According to r²SCAN, LiCdPtSn (F-43m) has a unit cell volume (Z = 4) of 280.4 Å³ and a volume per atom of 17.52 Å³.
At the r²SCAN level, AuTaO4 (I212121) shows a unit cell volume (Z = 4) of 319.7 Å³ and a volume per atom of 13.32 Å³.
According to PBEsol, Ba2AgPd3Al4 (P-4m2) has a volume of the unit cell of 212.2 Å³ and a number of formula units Z of 1.
At the SevenNet-l3i5 (machine-learned potential) level, beta-SbO2 (C2/c) shows a unit cell volume of 327.9 Å³ and a number of atoms in the cell of 24.
According to r2SCAN+D4, monoclinic Ag2CO3 has a volume of the unit cell (Z = 2) of 146.5 Å³.
At the PBE+U level, CaNi3Sn4O12 (Im-3) shows a volume of the unit cell of 472.8 Å³, a number of formula units Z of 2 and a volume per atom of 11.82 Å³.
According to r2SCAN+rVV10, NaMgSb (P4/nmm) has a cell volume V of 162.2 Å³, a number of formula units Z of 2 and a volume per atom of 27.04 Å³.
According to HSE06, AuIn (Pnma) has a unit cell volume (8 atoms) of 170.3 Å³.
According to PBEsol, PaN (P63/mmc) has a volume of the conventional unit cell of 59.47 Å³ and a number of atoms in the cell of 4.
According to r2SCAN+U, Ce(OH)2F (P21/m) has a unit-cell volume (12 atoms) of 133.9 Å³.
At the SevenNet-l3i5 (machine-learned potential) level, CaO2 (Pa-3) shows a unit-cell volume of 163.8 Å³ and a number of formula units Z of 4.
At the PET-OMat-S (machine-learned potential) level, Fe2PtPd (Pmmm) shows a volume of the unit cell of 52.40 Å³, a number of atoms in the cell of 4 and a volume per atom of 13.10 Å³.
According to PET-OMat-S (machine-learned potential), CaPd5 (P6/mmm) has a unit cell volume (6 atoms) of 110.5 Å³ and a volume per atom of 18.41 Å³.
According to LDA, Hf2PdSb3 (P-4m2) has a cell volume (Z = 1) of 125.3 Å³ and a volume per atom of 20.88 Å³.
According to r²SCAN, Li4BN2(N3) (R-3m) has a unit-cell volume (hexagonal axes, 30 atoms) of 349.5 Å³.
According to PET-OMat-S (machine-learned potential), A15-type V3Ge has a cell volume of 108.1 Å³, a number of atoms in the cell of 8 and a volume per atom of 13.51 Å³.
According to PET-MAD-S 1.6 (machine-learned potential), ScCu3AuSn (R3m) has a cell volume V (hexagonal axes) of 285.9 Å³ and a number of formula units Z of 3.
At the HSE06 level, CsNaHgF6 (P3m1) shows a unit cell volume (Z = 1) of 184.2 Å³.
According to r²SCAN, ScMgHfFe (P4mm) has a conventional cell volume of 78.00 Å³ and a number of atoms in the cell of 4.
At the WC level, Hg4STe3 (P3m1) shows a unit cell volume of 260.5 Å³ and a number of formula units Z of 1.
According to r²SCAN, Y4PdPt3 (Pm) has a volume of the conventional unit cell of 176.8 Å³ and a number of atoms in the cell of 8.
At the vdW-DF2 level, KSbSe2 (P-1) shows a cell volume (16 atoms) of 566.7 Å³ and a volume per atom of 35.42 Å³.
According to PBE, Tl4TiS4 (Cc) has a unit-cell volume (36 atoms) of 1144 Å³ and a volume per atom of 31.78 Å³.
At the r²SCAN level, CuInCr4S8 (F-43m) shows a unit-cell volume (Z = 4) of 1022 Å³.